DFT results

## GaB2NSb2 (space group P3m1)
DFT-r2SCAN results
frequency of the lowest Γ-point optical mode (negative values denote imaginary frequencies): 72.45 cm-1
directionally averaged linear coefficient of thermal expansion (CTE) at 300 K: 7.430 10⁻⁶/K
α⊥c(300 K): 8.786 10⁻⁶/K
linear thermal expansion coefficient parallel to the c axis at 300 K: 4.718 10⁻⁶/K
average Grüneisen parameter at 300 K: 1.198
molar heat capacity at constant pressure and 300 K: 115.14 J/(mol K)

## Bi2CoSbO8 (space group Cmmm)
r2SCAN+U results
distance to the convex hull: 90 meV/atom
DOS at the Fermi level: 0.13 per eV per atom
bare linear specific-heat coefficient γb: 3.6 mJ/(mol K²)
density: 7.82 g/cm^3
spin-orbit-corrected formation energy per atom: -1.186 eV per atom

## GaAlSb2 (space group R3m, No. 160)
DFT-PBEsol results
remark: doubtful: differences from other cells or methods may come from unequal k-meshes, smearings or other settings
directionally averaged linear coefficient of thermal expansion (CTE) at 300 K: 5.624 10⁻⁶/K
α⊥c(300 K): 5.541 10⁻⁶/K
linear thermal expansion coefficient parallel to the c axis at 300 K: 5.790 10⁻⁶/K
average Grüneisen parameter at 300 K: 0.668
S_298.15: 143.00 J/(mol K)

## LiPrO2 (space group P2_1/c, No. 14)
DFT-r2SCAN results
vibrational contribution to the entropy at 50 K: 4.8 J/(mol K)
vibrational contribution to the entropy at 100 K: 18.8 J/(mol K)
vibrational contribution to the entropy at 200 K: 52.0 J/(mol K)
vibrational contribution to the entropy at 298 K: 81.2 J/(mol K)
vibrational contribution to the entropy at 600 K: 143.2 J/(mol K)
vibrational contribution to the entropy at 1000 K: 192.0 J/(mol K)

## NiMn4O8 (space group C2/m, No. 12)
r2SCAN+U results
Cv(50 K): 22 J/(mol K)
Cv(100 K): 70 J/(mol K)
Cv(200 K): 172 J/(mol K)
Cv(298 K): 234 J/(mol K)
Cv(600 K): 296 J/(mol K)
Cv(1000 K): 313 J/(mol K)

## CoSc6Se5 (space group C2/m, No. 12)
DFT-r2SCAN results
distance to the convex hull: 0.0 meV/atom
E_coh: 5.04 eV per atom
DOS at the Fermi level: 0.21 per eV per atom
bare linear specific-heat coefficient γb: 5.9 mJ/(mol K²)
density: 4.88 g/cm^3

## Tb5SnTe5 (space group Cm), element: Te
r2SCAN+rVV10, harmonic, at constant volume results
harmonic heat capacity at 298 K by r2SCAN: 268 J/(mol K)

## SrMg3In4 (space group P4/mmm, No. 123)
DFT-r2SCAN results
distance to the convex hull: 88 meV/atom
E_coh: 2.30 eV per atom
DOS at the Fermi level: 0.33 per eV per atom
bare linear specific-heat coefficient γb: 6.24 mJ/(mol K²)
density: 5.10 g/cm^3

## Ta–Hf–Ti–O glass (20.9 at.% Ta, 5.1 at.% Hf, 3.9 at.% Ti and 70.1 at.% O)
r2SCAN+rVV10 results
remark: a learned potential made the glass
vibrational entropy S_vib at 300 K: 2.42 k_B per atom
zero-point energy: 71.5 meV/atom

## SrNiZnAl2 (space group I4mm, No. 107), with the lattice vectors of SrPtZnAl2
PBEsol+DMFT results
electronic specific heat coefficient: 7.825 mJ/(mol K²)

## ScNi2RuC (space group P4/mmm, No. 123)
DFT-r2SCAN results
distance to the convex hull: 26 meV/atom
E_coh: 5.75 eV per atom
DOS at the Fermi level: 0.45 per eV per atom
bare linear specific-heat coefficient γb: 5.30 mJ/(mol K²)
density: 7.63 g/cm^3

## ZrPd6Au (space group P4/mmm, No. 123)
DFT-r2SCAN results
distance to the convex hull: 1 meV/atom
E_coh: 4.71 eV per atom
DOS at the Fermi level: 0.52 per eV per atom
bare linear specific-heat coefficient γb: 9.84 mJ/(mol K²)
density: 12.18 g/cm^3
spin-orbit-corrected formation energy per atom: -0.496 eV per atom

## InBr3 (indium(III) bromide) (space group C2/m, No. 12)
r2SCAN+rVV10 results
Cv(50 K): 48.4 J/(mol K)
Cv(100 K): 78.4 J/(mol K)
Cv(200 K): 93.2 J/(mol K)
Cv(298 K): 96.8 J/(mol K)
Cv(600 K): 99.2 J/(mol K)
Cv(1000 K): 99.6 J/(mol K)
lab value: heat capacity 98.2 J/(mol K) (298 K)

## Ti3V2Mo3 (space group Immm)
DFT-r2SCAN results
distance to the convex hull: 60 meV/atom
E_coh: 5.08 eV per atom
DOS at the Fermi level: 1.31 per eV per atom
bare linear specific-heat coefficient γb: 24.72 mJ/(mol K²)
density: 7.24 g/cm^3

## Cu2SiSe2S (space group Cmc2_1, No. 36)
DFT-r2SCAN results
vibrational contribution to the entropy at 50 K: 23.4 J/(mol K)
vibrational contribution to the entropy at 100 K: 67.8 J/(mol K)
vibrational contribution to the entropy at 200 K: 141.6 J/(mol K)
vibrational contribution to the entropy at 298 K: 193.8 J/(mol K)
vibrational contribution to the entropy at 600 K: 292.8 J/(mol K)
vibrational contribution to the entropy at 1000 K: 368.4 J/(mol K)

## Ni2CoTeO6 (space group R3, No. 146)
r2SCAN+U results
Cv(50 K): 19 J/(mol K)
Cv(100 K): 67 J/(mol K)
Cv(200 K): 146 J/(mol K)
Cv(298 K): 188 J/(mol K)
Cv(600 K): 231 J/(mol K)
Cv(1000 K): 242 J/(mol K)

## BaNiZnGa2 (space group P4/mmm, No. 123)
DFT-r2SCAN results
distance to the convex hull: 125 meV/atom
E_coh: 3.09 eV per atom
DOS at the Fermi level: 0.36 per eV per atom
bare linear specific-heat coefficient γb: 4.20 mJ/(mol K²)
density: 6.37 g/cm^3

## ScTiP2 (space group I4_1/amd, No. 141), with the lattice vectors of ScHfP2
PBEsol+DMFT results
electronic specific heat coefficient: 6.444 mJ/(mol K²)

## ZrTeSeS (space group P2_1/m, No. 11)
r2SCAN+rVV10 results
distance to the convex hull: 53 meV/atom
E_coh: 4.77 eV per atom
DOS at the Fermi level: 0.06 per eV per atom
bare linear specific-heat coefficient γb: 0.52 mJ/(mol K²)
density: 5.58 g/cm^3
spin-orbit-corrected formation energy per atom: -1.207 eV per atom

## KMnAsO4 (space group R-3)
a learned potential, harmonic, on a structure that the potential relaxed and DFT didn't results
MLIP ratio of the top to the bottom of the first phonon gap (1 if gapless): 1.05
MLIP zero-point energy E_ZPE: 65.5 meV/atom
vibrational contribution to the entropy at T = 298 K (ML potential): 155.4 J/(mol K)

## LaSn2 (space group Cmcm, No. 63)
DFT-r2SCAN results
distance to the convex hull: 31 meV/atom
E_coh: 4.18 eV per atom
DOS at the Fermi level: 0.55 per eV per atom
bare linear specific-heat coefficient γb: 3.87 mJ/(mol K²)
density: 6.88 g/cm^3
spin-orbit-corrected formation energy per atom: -0.700 eV per atom

## Nb2PtAl3 (space group R-3m, No. 166)
PBEsol+DMFT results
electronic specific heat coefficient: 6.780 mJ/(mol K²)

## Sc4IrGe8 (space group Pmm2, No. 25)
DFT-r2SCAN results
distance to the convex hull: 109 meV/atom
E_coh: 4.72 eV per atom
DOS at the Fermi level: 0.36 per eV per atom
bare linear specific-heat coefficient γb: 11.2 mJ/(mol K²)
density: 6.64 g/cm^3
spin-orbit-corrected formation energy per atom: -0.541 eV per atom

## TlNdSe2 (space group R-3m, No. 166)
r2SCAN+rVV10 results
Cv(50 K): 54.8 J/(mol K)
Cv(100 K): 82.8 J/(mol K)
Cv(200 K): 94.8 J/(mol K)
Cv(298 K): 97.6 J/(mol K)
Cv(600 K): 99.2 J/(mol K)
Cv(1000 K): 99.6 J/(mol K)

## Ba4YMn3O12 (space group R-3m)
r2SCAN+U results
vibrational contribution to the entropy at 50 K: 46 J/(mol K)
vibrational contribution to the entropy at 100 K: 144 J/(mol K)
vibrational contribution to the entropy at 200 K: 328 J/(mol K)
vibrational contribution to the entropy at 298 K: 478 J/(mol K)
vibrational contribution to the entropy at 600 K: 788 J/(mol K)
vibrational contribution to the entropy at 1000 K: 1032 J/(mol K)

## YW4O12 (space group Fmmm, No. 69)
r2SCAN+U results
distance to the convex hull: 45 meV/atom
DOS at the Fermi level: 0.11 per eV per atom
bare linear specific-heat coefficient γb: 4.2 mJ/(mol K²)
density: 7.67 g/cm^3
N(EF) including spin-orbit coupling: 0.10 per eV per atom

## phenacite (beryllium silicate) (Be2SiO4)
DFT-r2SCAN results
Cv(50 K): 2.8 J/(mol K)
Cv(100 K): 18.2 J/(mol K)
Cv(200 K): 59.5 J/(mol K)
Cv(298 K): 94.5 J/(mol K)
Cv(600 K): 144.9 J/(mol K)
Cv(1000 K): 162.4 J/(mol K)
lab value: heat capacity 95.8 J/(mol K) (phenakite, 298 K)

## In2Ga2TiN5 (space group R3m, No. 160)
PBEsol+DMFT results
electronic specific heat coefficient: 21.63 mJ/(mol K²)

## antiperovskite Ca3BiN
DFT-r2SCAN results
Cv(50 K): 34.5 J/(mol K)
Cv(100 K): 71.5 J/(mol K)
Cv(200 K): 103.5 J/(mol K)
Cv(298 K): 114.0 J/(mol K)
Cv(600 K): 122.0 J/(mol K)
Cv(1000 K): 123.5 J/(mol K)

## scheelite-type barium molybdate (BaMoO4)
PBEsol, quasi-harmonic to first order, at constant pressure, with the electrons' part, if any results
PBEsol specific heat at constant pressure at 300 K: 118.2 J/(mol K)
lab value: heat capacity 114.7 J/(mol K) (298 K)

## Sr3Pt7B2 (space group R-3m, No. 166)
DFT-r2SCAN results
distance to the convex hull: 0.0 meV/atom
E_coh: 5.65 eV per atom
DOS at the Fermi level: 0.18 per eV per atom
bare linear specific-heat coefficient γb: 5.0 mJ/(mol K²)
density: 13.11 g/cm^3
spin-orbit-corrected formation energy per atom: -0.825 eV per atom

## K2CrI4 (space group I4/mmm, No. 139)
r2SCAN+U+rVV10 results
distance to the convex hull: 59 meV/atom
DOS at the Fermi level: 0.10 per eV per atom
bare linear specific-heat coefficient γb: 1.75 mJ/(mol K²)
density: 3.82 g/cm^3
spin-orbit-corrected formation energy per atom: -1.138 eV per atom